Computed values

Crystal & Symmetry & Method & Remark & Fermi velocity averaged over the Fermi surface [10⁵ m/s] \\
\hline
α-Ga & - & DFT (r2SCAN) & doubtful & 8.264 \\
MgAl & Pm-3m & SCAN & doubtful & 13.52 \\
AlRh & P6$_3$/mmc, no. 194 & DFT (r2SCAN) & doubtful & 5.269 \\
TaTiSi2 & Cmmm & DFT (PBEsol) & doubtful & 4.618 \\